First-principles data

Li₂Ge₂S₅ in #36, temperature: 300 by Boltzmann equation in PET-MAD, on a structure that the potential relaxed and DFT didn't → average κ_L at room temperature (MLIP, BTE) 4.31 W/(m·K), lattice contribution to the thermal conductivity at room temperature, maximum over all directions (Boltzmann transport, machine-learnt potential) 6.18 W/(m·K), phonon thermal conductivity κ_ph in the direction where it is lowest, from the Boltzmann equation with an ML potential at room temperature 3.19 W/(m·K), lattice thermal conductivity anisotropy ratio κ_max/κ_min at room temperature (BTE, machine-learned potential) 1.94, isotropic average of κ_l at room temperature in the absence of isotopic disorder (MLFF-based Boltzmann transport calculation) 4.39 W/(m·K), mode-averaged relative phonon linewidth ⟨Γ/ω⟩ (MLFF + BTE, 300 K) 1.3 %
K₂Os₂O₉ in #148 by r²SCAN → calculated electronic band gap 1.7 eV
LaGa6 in Pm-3m by WC (remark: doubtful: the average over energy may be far from the value at the Fermi level itself, and can even change the other way) → mean density of states in a window of roughly ±0.2 eV centred on E_F 0.830 states/eV per atom
ZnZrN₂ in #166 by r²SCAN+D4 → calculated Kane energy parameter of the lowest vertical band-to-band transition 1.50 eV, calculated absorption onset offset E_onset − E_g 0.10 eV